tetragonal CuGaAl6 in #123 was studied in r2SCAN, where its V/N equals 15 Å3/atom.